Task: estimate the r2SCAN result for RuAuZn₂ intermetallic [P4/mmm, tetragonal].
Answer: plasma frequency 5.09 eV, rms Fermi velocity 5.02 ×10⁵ m/s, resistivity times mean free path 10.9 ×10⁻¹⁶ Ω m², lowest plasma frequency 4.87 eV, highest plasma frequency 5.20 eV and resistivity times mean free path along best axis 10.0 ×10⁻¹⁶ Ω m²

Q: What does SCAN+rVV10 give for BeSiSb₂ [I4̄2d, tetragonal]?
A: The hole mass (harmonic mean over directions) is 0.170 m_e.

Task: estimate the SevenNet-l3i5 (machine-learned potential) result for MgZnHg₄Se₄Te₂ [Cm, monoclinic].
Answer: bulk modulus 39 GPa

Q: What does r2SCAN+rVV10 give for C₁₄H₁₂MnN₂O₆ [P2₁/c, monoclinic]?
A: The mean spins with what they induce (Mn) is 5 μB.